{"compound": "CaPd3V4O12", "space_group": "R-3", "method": "r2SCAN+U", "first-neighbor distance r(V–O) [Å]": 1.88, "first-neighbor distance r(Pd–O) [Å]": 2.03, "first-neighbor distance r(Ca–O) [Å]": 2.54}